Computed values

At the DFT-HSE06 level, Na5NbO8Sm2 in C2/m, No. 12 (remark: 4f levels left out) shows a theoretical E_gap of 5.28 eV.